DFT results

At the r2SCAN meta-GGA level, MgHfPd2Bi2 (I-42d) shows a B0 of 96 GPa.
According to r2SCAN meta-GGA, Sr2Cu4AlGe3 (P-4m2) has a strontium electric field gradient (Vzz) of 2.39 ×10²¹ V/m², an EFG asymmetry (Sr) of 0.81, a Sr quadrupolar coupling constant CQ (absolute value) of 17.7 MHz, a Sr NQR frequency ν_NQR (highest line) of 2.78 MHz, an aluminum electric field gradient (Vzz) of -2.29 ×10²¹ V/m² and an EFG asymmetry (Al) of 0.00.
At the PET-MAD-S 1.6 (machine-learned potential) level, TlVF6 (R-3m) shows a frequency of the lowest Γ-point optical mode (negative values denote imaginary frequencies) of -71.39 1/cm.
According to r2SCAN meta-GGA, CaRhBi (Pnma) has a single-crystal elastic constant C11 of 97.3 GPa, a single-crystal elastic constant C12 of 45.3 GPa, a single-crystal elastic constant C13 of 57.3 GPa, a single-crystal elastic constant C22 of 140 GPa, a single-crystal elastic constant C23 of 80.7 GPa and a single-crystal elastic constant C33 of 130 GPa.
At the r2SCAN meta-GGA level, C10H6Se2 (P-1) (biaxially strained by -1% in the (001) plane) shows a theoretical smallest direct gap of 2.586 eV.
According to r2SCAN+rVV10, Sc2Ag3Sb3 (Cmcm) has a crystallographic density Dx of 7.25 g/cm^3, an energy relative to the most stable decomposition products of 37 meV per atom, a cohesive energy (E_coh) of 3.82 eV per atom and a N(EF) of 0.25 per eV per atom.
At the r2SCAN+rVV10 level, non-crystalline Si0.62B0.21Zr0.17O1.895 (remark: a learned potential made the glass; this method failed its lab check; its conductivities tend to be low) shows a harmonic Allen-Feldman heat conductivity at 300 K of 0.723 W/(m K) and a thermal diffusivity D at T = 300 K of 0.413 mm²/s.
According to r2SCAN meta-GGA, KNaCdP2O7 (P21/c) has a ΔEf of -2.29 eV per atom.
At the HSE06 hybrid DFT level, Ag7AuSi2O8 (P1) shows a theoretical minimum direct band gap of 2.41 eV and a theoretical fundamental gap including spin–orbit effects of 1.91 eV.
According to a hydrogen-like model (on r2SCAN+rVV10's band mass), sodium at an interstitial site in Bi2Te3 (C2/m) (remark: a hydrogen-like estimate) has a donor level below the CBM of 0.00 eV and an ionisation energy of the defect's deepest level with respect to the closer band edge of 0.00 eV.
According to r2SCAN meta-GGA, SnNb3O6 (P63/mcm) has an optical absorption per unit volume of a small spherical particle in water between 400 and 700 nm of 5.1 μm²/μm³ and an optical absorption per unit volume of a small spherical particle in water between 700 and 1350 nm of 1.3 μm²/μm³.
According to optB88-vdW, LiF5 (I41/amd) has a me* of 0.48 m_0.
At the r2SCAN+rVV10 level, non-crystalline Ge48Sb14Te38 (remark: a learned potential made the glass) shows a dens. of 5.564 g/cm^3, a modulus of elasticity of 34.390 GPa, an average number of nearest neighbors per atom of 3.143, a bond length averaged over all bonds of 2.667 Å and a per-atom formation energy of 0.093 eV per atom.
According to PET-MAD-S 1.6 (machine-learned potential), Zn5CdS2Se4 (P1) has a frequency of the lowest Γ-point optical mode (negative values denote imaginary frequencies) of 53.61 1/cm.
According to r2SCAN+rVV10, 2H beta-GaSe has a B/G of 1.61, a P-wave velocity VP of 3.41 km s⁻¹, a transverse elastic wave velocity vt of 1.99 km s⁻¹, a Debye-averaged speed of sound of 2.21 km s⁻¹, a θD of 226 K and a minimum lattice contribution to the thermal conductivity of 0.49 W/(m K). When it is measured, the Debye temperature is 190 K (hexagonal, at 0 K).
At the r2SCAN meta-GGA level, CsAsTeO6 (P312) shows a n(Cs 5p) per atom summed over filled states of 6.0, a Cs 5p-band center vs. VBM (occupied states) of -5.10 eV, a n(As 4s) per atom summed over filled states of 0.7, an As 4s-band center vs. VBM (occupied states) of -9.05 eV, a n(As 4p) per atom summed over filled states of 1.2 and an As 4p-band center vs. VBM (occupied states) of -4.77 eV.